## BaSr2O3 (space group Immm), (103) surface, ending in BaSr2O3 over BaSr2O3, from the bulk band edges
hybrid DFT (HSE06) results
surface IP: 4.04 eV